r2SCAN+rVV10 gives monoclinic AuSnF$_{3}$ (space group P2$_{1}$/m) a unit-cell volume (40 atoms) of 601.2 Å³.
r2SCAN+rVV10 predicts that Sn2Se3 (space group C2/m) has a cell volume of 564.2 Å³ and a number of atoms in the cell of 20.
DFT-r2SCAN gives orthorhombic LaBiAl$_{2}$O$_{6}$ (space group Imm2) a conventional cell volume (20 atoms) of 219.3 Å³.
HSE06+D3(BJ) gives monoclinic Bi$_{2}$SSe$_{2}$ (space group C2/m) a unit-cell volume of 542.6 Å³ and a number of atoms in the cell of 20.
DFT-r2SCAN predicts that GdScV2O8 (space group I-4m2) has a unit cell volume of 305.8 Å³ and a number of formula units Z of 2.
DFT-r2SCAN predicts that ilmenite-type NaNbO$_{3}$ (space group R$\bar{3}$) has a unit cell volume (hexagonal axes) of 384.0 Å³ and a number of atoms in the cell of 30.
EAM (force field) predicts that Ti2TaMoCu2 (space group P4mm) has a cell volume V of 93.76 Å³, a number of formula units Z of 1 and a volume per atom of 15.63 Å³.
r2SCAN+D3(BJ) predicts that monoclinic Bi$_{4}$Se$_{3}$S$_{5}$ (space group Cm) has a cell volume of 612.8 Å³ and a number of formula units Z of 2.
EAM (force field) gives tetragonal TiPt$_{2}$Al (space group P4/mmm) (remark: doubtful: it relaxed to a cell whose proportions differ from the given one's by over 8%) a volume of the unit cell of 62.24 Å³ and a number of atoms in the cell of 4.
DFT-PBE gives Sn (space group Pm-3m) a volume of the unit cell (1 atom) of 29.30 Å³.
DFT-r2SCAN predicts that triclinic AsTeS$_{2}$ (space group P1) has a unit-cell volume (8 atoms) of 266.7 Å³.
DFT-r2SCAN gives cubic Ba$_{21}$Si$_{2}$O$_{5}$ (space group Fd$\bar{3}$m) a cell volume V of 9507 Å³ and a number of formula units Z of 8.
MACE-MPA-0 (machine-learned potential) gives orthorhombic HfZr$_{2}$Ni$_{3}$Al$_{3}$ (space group Amm2) a unit-cell volume (18 atoms) of 286.2 Å³.
RPBE gives pyrite-type NiSe$_{2}$ a cell volume of 218.8 Å³, a number of formula units Z of 4 and a volume per atom of 18.23 Å³.
DFT-HSE06 gives cubic Pd$_{6}$Ag$_{2}$S (space group Fm$\bar{3}$m) a volume of the unit cell of 576.7 Å³ and a number of atoms in the cell of 36.
r2SCAN+rVV10 gives tetragonal NbMo$_{2}$Al (space group P4$_{2}$/mmc) a unit-cell volume of 125.9 Å³ and a number of atoms in the cell of 8.
DFT-PBEsol predicts that tetragonal HfZrAlN$_{3}$ (space group I4mm) has a cell volume (12 atoms) of 128.9 Å³.
r2SCANh predicts that rhombohedral CdO (space group R3m) has a volume of the conventional unit cell (hexagonal axes) of 291.1 Å³ and a number of formula units Z of 9.
B3LYP gives rhombohedral Th$_{3}$N$_{4}$ (space group R$\bar{3}$m) a cell volume V (hexagonal axes) of 366.7 Å³ and a number of atoms in the cell of 21.
DFT-r2SCAN predicts that C15 NpOs$_{2}$ has a unit cell volume (24 atoms) of 428.8 Å³.
DFT-r2SCAN predicts that tetragonal MgMnSi (space group P4/nmm) has a unit cell volume of 94.64 Å³ and a number of atoms in the cell of 6.
rVV10 predicts that cubic Zn$_{4}$Te$_{3}$O (space group P$\bar{4}$3m) has a unit cell volume of 196.0 Å³ and a number of formula units Z of 1.
DFT-PBEsol gives rhombohedral Cd$_{2}$HfTiO$_{6}$ (space group R3) a volume of the unit cell (hexagonal axes) of 357.0 Å³ and a number of formula units Z of 3.
DFT-r2SCAN predicts that monoclinic PdCu$_{5}$Sn$_{2}$ (space group Pm) has a conventional cell volume (Z = 1) of 115.3 Å³.